{"formula": "Ca2Ni2O5", "sg": "Pbam, #55", "xc": "r2SCAN+U", "energy above hull [meV/atom]": 98, "states at Fermi level [per eV per atom]": 0.25, "unenhanced Sommerfeld coefficient [mJ/(mol K²)]": 5.31, "density [g/cm³]": 4.60}
{"formula": "RbMgScBr6", "sg": "P-31c", "xc": "r2SCAN+rVV10", "isochoric heat capacity (50 K) [J/(mol K)]": 110.7, "isochoric heat capacity (100 K) [J/(mol K)]": 170.1, "isochoric heat capacity (200 K) [J/(mol K)]": 207.0, "isochoric heat capacity (298 K) [J/(mol K)]": 216.0, "isochoric heat capacity (600 K) [J/(mol K)]": 222.3, "isochoric heat capacity (1000 K) [J/(mol K)]": 224.1}
{"formula": "CaAl2As2", "sg": "R-3m, #166", "xc": "DFT (PBEsol)", "lowest optical phonon at the zone centre (negative if imaginary) [cm⁻¹]": 87.77, "mean linear thermal expansion coefficient at 300 K [10⁻⁶/K]": 9.276, "thermal expansion coefficient across the c axis at 300 K [10⁻⁶/K]": 8.428, "thermal expansion coefficient along the c axis at 300 K [10⁻⁶/K]": 10.97, "mean Grüneisen parameter at 300 K": 1.042, "heat capacity at constant pressure at 300 K [J/(mol K)]": 115.10}
{"formula": "MgZrPdAg", "sg": "F-43m, #216", "xc": "DFT (r2SCAN)", "lowest optical phonon at the zone centre (negative if imaginary) [cm⁻¹]": 79.19, "mean linear thermal expansion coefficient at 300 K [10⁻⁶/K]": 12.68, "mean Grüneisen parameter at 300 K": 1.974, "heat capacity at constant pressure at 300 K [J/(mol K)]": 99.40, "entropy at 298.15 K [J/(mol K)]": 158.76}
{"formula": "NdCoAsO", "sg": "P4/nmm", "case": "(101) surface, 3.5 Å film", "xc": "PBEsol+DMFT", "electronic heat capacity coefficient γ [mJ/(mol K²)]": 5.072}
{"formula": "LiSr6Tl", "sg": "I4/mmm, #139", "xc": "DFT (r2SCAN)", "energy above hull [meV/atom]": 18, "cohesive energy [eV/atom]": 1.95, "states at Fermi level [per eV per atom]": 0.45, "unenhanced Sommerfeld coefficient [mJ/(mol K²)]": 8.48, "density [g/cm³]": 3.36, "formation energy with spin-orbit coupling [eV/atom]": -0.160}
{"formula": "Hf2Sb3Te", "sg": "Cm, #8", "xc": "a learned potential, harmonic, on a structure that the potential relaxed and DFT didn't", "ratio of the lowest phonon gap's upper edge to its lower (1 if there is no gap) by a learned potential": 1, "zero-point energy by a learned potential [meV per atom]": 23.1, "vibrational entropy at 298 K by a learned potential [J/(mol K)]": 237.0}
{"formula": "MoBe22", "sg": "Fd-3m", "experiment": "density 2.485 g/cm³ (X-ray density)", "xc": "DFT (r2SCAN)", "energy above hull [meV/atom]": 21, "cohesive energy [eV/atom]": 3.93, "states at Fermi level [per eV per atom]": 0.15, "unenhanced Sommerfeld coefficient [mJ/(mol K²)]": 8.3, "density [g/cm³]": 2.53}
{"formula": "LuNiGa5", "sg": "P4/mmm, #123", "xc": "PBEsol+DMFT", "electronic heat capacity coefficient γ [mJ/(mol K²)]": 5.782}
{"formula": "MgRuPtGa", "sg": "F-43m, #216", "xc": "DFT (r2SCAN)", "energy above hull [meV/atom]": 71, "cohesive energy [eV/atom]": 4.68, "states at Fermi level [per eV per atom]": 0.30, "unenhanced Sommerfeld coefficient [mJ/(mol K²)]": 2.80, "density [g/cm³]": 11.38, "formation energy with spin-orbit coupling [eV/atom]": -0.534}
{"formula": "Ti4NbRu3", "sg": "Pmmm, #47", "xc": "DFT (r2SCAN)", "energy above hull [meV/atom]": 62, "cohesive energy [eV/atom]": 6.08, "states at Fermi level [per eV per atom]": 0.72, "unenhanced Sommerfeld coefficient [mJ/(mol K²)]": 13.60, "density [g/cm³]": 8.10}
{"formula": "LaRu3Si7", "sg": "R-3c, #167", "xc": "DFT (r2SCAN)", "energy above hull [meV/atom]": 132, "cohesive energy [eV/atom]": 5.56, "states at Fermi level [per eV per atom]": 0.32, "unenhanced Sommerfeld coefficient [mJ/(mol K²)]": 8.1, "density [g/cm³]": 6.20}